| crystal | space group | system | functional | result |
|---|---|---|---|---|
| orthorhombic ordered Rb₀.₆Na₀.₄ | Fdd2 | - | r2SCAN+rVV10 | theoretical density 1.50 g/cm³; cohesive energy Ec 0.91 eV atom⁻¹ |
| monoclinic Na₅BiF₈ | C2/m | using the Ag₅BiF₈ cell parameters | HSE06+BSE | EB of the lowest-lying direct exciton 2.445 eV; energy of the lowest optically active exciton 3.696 eV; RI at 589 nm (incl. excitons) 1.552 |